LuCuSi (P6<sub>3</sub>mc, hexagonal)
functional: hybrid DFT (HSE06)
lowest zone-center optical phonon frequency (negative if imaginary): 101.8 cm^-1

Si<sub>3</sub>Ge<sub>2</sub>Sn (I-4m2, tetragonal), -2.4% uniaxial strain along [001]
functional: DFT (PBEsol)
lowest zone-center optical phonon frequency (negative if imaginary): 59.09 cm^-1
average κ<sub>L</sub> at room temperature: 22.51 W/mK
basal-plane (⊥ c) lattice thermal conductivity at room temperature: 26.67 W/mK
orientation-averaged phonon thermal conductivity at room temperature for isotopically pure material: 24.57 W/mK